First-principles data

Compound	Space group	Method	Result
Y2SnMoO8	I-4	CHGNet 0.3.0+D3(BJ) (machine-learned potential)	volume of the conventional unit cell (24 atoms) 304.4 Å³
CoSnH3	Cmcm	DFT (LDA)	conventional cell volume (20 atoms) 188.8 Å³